crystal, space group, method, remark, formation energy [eV/atom], experimental value
Co2Al5, P63/mmc, rVV10, -, -0.44, "formation enthalpy = -294 kJ/mol, or -0.435 eV/atom (ε)"
Gd6Ga2CO, Fm-3m, r²SCAN, -, -1.03, -
Cu7Mn, "C2/m, #12", r²SCAN, -, -0.01, -
pyrope (Al2Mg3Si3O12), -, BEEF-vdW, -, -2.86, "formation enthalpy = -6286.5 kJ/mol (pyrope, 298 K, assessed for consistency with phase equilibria)"
BiAlCd2O6, "R3, #146", GGA-PBEsol, -, -1.49, -
CuPtNb2, "P4/mmm, #123", r²SCAN, -, -0.33, -
Ag3SbTe3, "R3c, #161", LAK, doubtful: it includes the strain energy of another functional's geometry, -0.10, -
Cu2MoTiGe4, "P4mm, #99", TPSS, doubtful: it includes the strain energy of another functional's geometry, -0.24, -